Computed values

V2Mn3Al in Cmmm was studied in r2SCAN, where its mean atomic volume equals 13.7 Å^3/atom.
Fe4CoIn2 in R-3m was studied in PBEsol, where its mean atomic volume equals 13.4 Å^3/atom.